[r²SCAN+rVV10] Ca-Ag-Bi compound Ca2AgBi (P4/mmm): interband part of Im ε(ω) at a photon energy of 3 eV = 8.1, interband part of Im ε(ω) at a photon energy of 5 eV = 5.5
[DFT (r2SCAN)] Pd4AuS (C2/c): interband part of Im ε(ω) at a photon energy of 0.5 eV = 59, interband part of Im ε(ω) at a photon energy of 0.75 eV = 48, interband part of Im ε(ω) at a photon energy of 1 eV = 34, interband part of Im ε(ω) at a photon energy of 1.25 eV = 25, interband part of Im ε(ω) at a photon energy of 1.5 eV = 23, interband part of Im ε(ω) at a photon energy of 2 eV = 21
[DFT (r2SCAN)] Mg5Au3Sn (P63/mcm): interband part of Im ε(ω) at a photon energy of 3 eV = 6.7, interband part of Im ε(ω) at a photon energy of 5 eV = 3.1
[DFT (r2SCAN)] barium yttrium silicide BaYSi4 (Pbam): interband part of Im ε(ω) at a photon energy of 3 eV = 9.6, interband part of Im ε(ω) at a photon energy of 5 eV = 7.4
[DFT (r2SCAN)] Yb-Au-Al compound YbAuAl (Pnma): interband part of Im ε(ω) at a photon energy of 0.5 eV = 85, interband part of Im ε(ω) at a photon energy of 0.75 eV = 60, interband part of Im ε(ω) at a photon energy of 1 eV = 40, interband part of Im ε(ω) at a photon energy of 1.25 eV = 32, interband part of Im ε(ω) at a photon energy of 1.5 eV = 23, interband part of Im ε(ω) at a photon energy of 2 eV = 17
[DFT (r2SCAN)] yttrium copper silicide Y2Cu3Si (Pmm2): interband part of Im ε(ω) at a photon energy of 0.5 eV = 49, interband part of Im ε(ω) at a photon energy of 0.75 eV = 34, interband part of Im ε(ω) at a photon energy of 1 eV = 34, interband part of Im ε(ω) at a photon energy of 1.25 eV = 23, interband part of Im ε(ω) at a photon energy of 1.5 eV = 19, interband part of Im ε(ω) at a photon energy of 2 eV = 12
[DFT (r2SCAN)] NbW4Ir5 (P4/mmm): interband part of Im ε(ω) at a photon energy of 0.5 eV = 27, interband part of Im ε(ω) at a photon energy of 0.75 eV = 19, interband part of Im ε(ω) at a photon energy of 1 eV = 18, interband part of Im ε(ω) at a photon energy of 1.25 eV = 21, interband part of Im ε(ω) at a photon energy of 1.5 eV = 24, interband part of Im ε(ω) at a photon energy of 2 eV = 30
[DFT (r2SCAN)] Sc5Cu4Zn (P4/mmm): interband part of Im ε(ω) at a photon energy of 0.5 eV = 76, interband part of Im ε(ω) at a photon energy of 0.75 eV = 27, interband part of Im ε(ω) at a photon energy of 1 eV = 11, interband part of Im ε(ω) at a photon energy of 1.25 eV = 8.9, interband part of Im ε(ω) at a photon energy of 1.5 eV = 8.2, interband part of Im ε(ω) at a photon energy of 2 eV = 8.1